Simulation summary

At the r²SCAN+D3(BJ) level, Si3GeS6Se2 in P1, triclinic shows a volume of 25.7 Å³ per atom.